Computed values

Task: estimate the r²SCAN+rVV10 result for rhombohedral Rb₆SrBr₈ [R3̄].
Answer: formation enthalpy -2.06 eV per atom

Q: What does r²SCAN+U give for trigonal NaMgCrF₆ [P3̄1c]?
A: The CBM effective mass is 37.00 m_0.

Q: What does r²SCAN+rVV10 give for CuSO4 [P21/m] (at 300 K)?
A: The median group speed of heat-carrying modes in the direction of best heat conduction is 1.9 km/s and the median lifetime of heat-carrying phonons along the direction of highest thermal conductivity is 3.2 ps.

Q: What does r2SCAN give for orthorhombic Ni₂AgPt₄ [Imm2]?
A: The average volume per atom is 14.5 Å³ per atom.